DFT results

TiTa2Nb2 (C2/m, monoclinic) by r²SCAN -> ratio of the second-largest to the largest principal plasma energy 0.94, solar absorptance α_s (flat surface) 32 %, visible light transmission (VLT) at 10 nm film thickness 32 %, plasmonic FOM (−Re ε/Im ε) at 633 nm 0.44, power reflection coefficient at 633 nm 56 %, reflectance contrast between polarisations at 633 nm 2 points